First-principles data

According to DFT-r2SCAN, SrRhPdSb2 (P4/nmm) has an elastic constant (C11) of 123 GPa, an elastic constant (C12) of 64.9 GPa, an elastic constant (C13) of 78.7 GPa, an elastic constant (C33) of 133 GPa and an elastic constant (C44) of 29.3 GPa.

According to r²SCAN+U, SrCo2(PO4)2 (P-1) has an elastic constant (C11) of 114 GPa, an elastic constant (C12) of 55.1 GPa, an elastic constant (C13) of 43.6 GPa, an elastic constant (C22) of 96.1 GPa, an elastic constant (C23) of 47.9 GPa and an elastic constant (C33) of 85.7 GPa.

At the r²SCAN+U level, MnGeO3 (Pmma) shows an elastic constant (C11) of 346 GPa, an elastic constant (C12) of 89.7 GPa, an elastic constant (C13) of 137 GPa, an elastic constant (C22) of 396 GPa, an elastic constant (C23) of 70.6 GPa and an elastic constant (C33) of 392 GPa.

According to DFT-r2SCAN, BaCaTiO4 (P21/m) (remark: elastically unstable) has an elastic constant (C46) of -9.4 GPa.

According to DFT-r2SCAN, BaMg5Si2 (Immm) has an elastic constant (C44) of 29.6 GPa, an elastic constant (C55) of 47.7 GPa and an elastic constant (C66) of 36.7 GPa.

At the DFT-r2SCAN level, SrBiPtO6 (P312) shows an elastic constant (C11) of 185 GPa, an elastic constant (C12) of 112 GPa, an elastic constant (C13) of 60.1 GPa, an elastic constant (C33) of 91.3 GPa, an elastic constant (C44) of 41.4 GPa and an elastic constant (C15) of -13.3 GPa.

According to DFT-r2SCAN, SrIr3B2 (P6/mmm) has an elastic constant (C11) of 417 GPa, an elastic constant (C12) of 148 GPa, an elastic constant (C13) of 126 GPa, an elastic constant (C33) of 480 GPa and an elastic constant (C44) of 128 GPa.

At the DFT-r2SCAN level, La3Zn2Ga (P4/mmm) shows an elastic constant (C11) of 71.0 GPa, an elastic constant (C12) of 37.7 GPa, an elastic constant (C13) of 39.5 GPa, an elastic constant (C33) of 73.6 GPa, an elastic constant (C44) of 32.7 GPa and an elastic constant (C66) of 36.3 GPa.

According to DFT-r2SCAN, ZrTa2Mo (Immm) has an elastic constant (C44) of 77.4 GPa, an elastic constant (C55) of 75.1 GPa and an elastic constant (C66) of 42.6 GPa.

At the r²SCAN+rVV10 level, C3H8NaO6P (P21/c) shows an elastic constant (C11) of 34.7 GPa, an elastic constant (C12) of 13.7 GPa, an elastic constant (C13) of 12.1 GPa, an elastic constant (C22) of 30.4 GPa, an elastic constant (C23) of 20.7 GPa and an elastic constant (C33) of 62.4 GPa.

At the DFT-r2SCAN level, Zn3(AsO4)2 (P21/c) shows an elastic constant (C44) of 28.8 GPa, an elastic constant (C55) of 25.5 GPa, an elastic constant (C66) of 25.3 GPa, an elastic constant (C15) of -0.2 GPa, an elastic constant (C25) of -6.5 GPa and an elastic constant (C35) of -6.9 GPa.

At the r²SCAN+U level, Na5MnZr2F15 (Cmcm) shows an elastic constant (C44) of 34.4 GPa, an elastic constant (C55) of 18.8 GPa and an elastic constant (C66) of 19.9 GPa.